Ba2Rh3IrSn4 [P-4m2] | DFT-r2SCAN | bulk modulus B_0: 91 GPa
C30H35N3O4 [P1, no. 1] | r2SCAN+rVV10 | H–O nearest-neighbor distance: 0.99 angstrom | H–N nearest-neighbor distance: 1.05 angstrom | C–H nearest-neighbor distance: 1.07 angstrom | C–N nearest-neighbor distance: 1.32 angstrom | first-neighbor distance r(C–C): 1.34 angstrom | C–O nearest-neighbor distance: 1.36 angstrom
Ta(100) on BeAl2O4(100) | r2SCAN+rVV10 (remark: this method failed a lab check: work of separation) | work of separation: 2.30 J m⁻²
GaMo4Te8 [F-43m, no. 216] | DFT-HSE06 | calculated E_g^dir: 0.77 eV
CaAl2C2 [P-3m1] | MACE-MPA-0 (machine-learned potential) (remark: without LO-TO splitting) | top zone-centre optical mode: 569 cm-1
WReO6, sheet | DFT-PBEsol | calculated energy gap: 0.00 eV
Zn0.8125Mg0.1875Se/ZnSe on GaAs(001) | HSE06 with spin–orbit coupling | CBO (ZnSe relative to Zn0.8125Mg0.1875Se): -0.034 eV | VBO (Zn0.8125Mg0.1875Se relative to ZnSe): -0.137 eV | calculated band gap E_g of Zn0.8125Mg0.1875Se: 2.490 eV | calculated band gap E_g of ZnSe: 2.318 eV
MnCu12Ga3 [P4/mmm, no. 123] | DFT-r2SCAN | principal EFG component V_zz at the Mn site: 0.99 ×10²¹ V/m² | EFG asymmetry (Mn): 0.00 | Mn quadrupolar coupling magnitude: 7.92 MHz | highest pure quadrupole resonance frequency of manganese: 2.38 MHz
LiU3O8 [Amm2], at 300 K | r2SCAN+U | phonon thermal conductivity (κ_ph): 5.9 W/(m·K) | isotopically pure κ_ph: 5.9 W/(m·K) | lattice thermal conductivity at a grain size of 100 nm: 4.3 W/(m·K) | phonon thermal diffusivity: 2.5 mm²/s | isochoric heat capacity per unit volume: 2.37 MJ/(m³ K) | anharmonic linewidth/frequency (heat-capacity-weighted, %): 3.1
CdZr3O [Cmcm, no. 63], same cell size and shape as MgZr3O | DFT-HSE06 | calculated energy gap: 0.00 eV
(100)-oriented PdSe2O5 surface [C2/c, no. 15], terminated by Se over 2 O, from the bulk band edges | r2SCAN+rVV10 | CBM depth below vacuum: 4.23 eV
amorphous lanthanum hafnium oxide (La0.73Hf0.27O1.635) | r2SCAN+rVV10 (remark: a learned potential made the glass) | density: 6.96 g/cc
PdBe2 [Pnma, no. 62] | DFT-r2SCAN | shear modulus: 91 GPa | Young's modulus of elasticity: 231 GPa
CsAlBiH [P3m1] | DFT-HSE06 | a: 4.564 angstrom | unit-cell parameter c: 6.744 angstrom | density: 5.048 g/cc | average nearest-neighbor distance ⟨d_NN⟩: 2.242 angstrom | mean bond length at the Bi site for 3-fold coordination: 2.790 angstrom
YSc2Pt3 [P4/mmm, no. 123] | DFT-r2SCAN | bulk modulus B_0: 139 GPa
CaLa5Sb6 [C2/m] | r2SCAN+rVV10 | g(E_F): 0.41 per eV per atom
RbTiP2O7 [P21/c, no. 14] | r2SCAN+U | Ti magnetic moment: 0.71 Bohr magnetons
Y4RhPt3 [Pmm2, no. 25] | DFT-r2SCAN | lightness (L*): 76 | CIELAB a*: 1 | CIE b*: -2 | metric chroma C*_ab: 2
rhombohedral LaCoO3 | r2SCAN+U | electron eff. mass (ab plane): 0.78 m0 | electron effective mass along c: 0.83 m0
Ca2MgAgN [P4/mmm] | DFT-r2SCAN | N quadrupolar coupling magnitude: 1.71 MHz | highest pure quadrupole resonance frequency of nitrogen: 1.28 MHz
Ca2PtH2 [I4/mmm, no. 139] | DFT-HSE06 | heat of formation: -0.65 eV atom⁻¹
Sr3Ca13 [Amm2, no. 38] | DFT-r2SCAN | cell volume per atom: 45.5 A^3/atom
SrSnOSe [Pnma] | r2SCAN+rVV10 and r2SCAN | band center of the strongest IR absorption: 552 cm-1 | infrared intensity I_IR of the strongest IR-active phonon: 531 km/mol | infrared intensity sum: 1814 km/mol | maximum polar LO phonon wavenumber: 597 cm-1
TiCr2Ag9 [P4/mmm, no. 123] | AM05 | electronic density of states near the Fermi level (within about 0.4 eV): 0.603 states/eV per atom | spin polarization near the Fermi level: 20.22 % | max. atomic spin moment m_s: 3.907 Bohr magnetons
Y2PCl2 [P-3m1, no. 164] | r2SCAN+rVV10 | heat of formation: -2.30 eV atom⁻¹
ZrSiTe [P4/nmm, no. 129] | r2SCAN with spin–orbit coupling (remark: The undoped crystal's own electrons and holes change the coefficient by 10 μV/K or more up to 10²¹ per cm³ at 300 K, up to 10²¹ at 600 K and up to 10²¹ at 900 K, and the second set's often at heavier doping and lower temperature too. Those values, of which some even have their sign reversed, hang on the overlap, and on giving electrons and holes the same relaxation time. r2SCAN can close a real gap. HSE06 gives these bands no gap) | intrinsic Seebeck coefficient along the a axis at 600 K: -7 μV/K | c-axis Seebeck coefficient α_c (undoped, T = 300 K): -25 μV/K | c-axis Seebeck coefficient α_c (undoped, T = 600 K): -36 μV/K | c-axis Seebeck coefficient α_c (undoped, T = 900 K): -36 μV/K
CdC2H3PO3·H2O [Pmn21, no. 31], n-type carriers | HSE06 with spin–orbit coupling | peak thermoelectric power factor per relaxation time at 300 K for a thermopower magnitude of 100 μV/K or more: 7.6 ×10¹⁰ W/(m K² s)
MnFeAl4 [P4/mmm] | DFT-r2SCAN | density: 4.54 g/cc | energy relative to competing phases: 35 meV/atom | cohesive energy per atom: 3.93 eV atom⁻¹ | total density of states (TDOS) at E_F: 0.21 per eV per atom
Tb4FeGa6Ge6 [Im-3m, no. 229] | DFT-r2SCAN | EFG asymmetry (Ge): 0.00 | Ge quadrupolar coupling magnitude: 5.31 MHz | highest pure quadrupole resonance frequency of germanium: 0.886 MHz
(101)-oriented Zn2GeSiP4 surface [I-4, no. 82] | DFT-r2SCAN | E_surf: 1.00 J m⁻²
La2Ni4Ga3Ge [P-4m2, no. 115] | DFT-r2SCAN | La 5d partial density of states at the Fermi level per eV per La atom: 0.72 | La 4f partial density of states at the Fermi level per eV per La atom: 0.079 | Ni 3d partial density of states at the Fermi level per eV per Ni atom: 0.56 | Ga 4s partial density of states at the Fermi level per eV per Ga atom: 0.056 | Ga 4p partial density of states at the Fermi level per eV per Ga atom: 0.60 | Ge 4s partial density of states at the Fermi level per eV per Ge atom: 0.019
ScO2 [P-1, no. 2] | DFT-PBEsol | cell volume per atom: 10.8 A^3/atom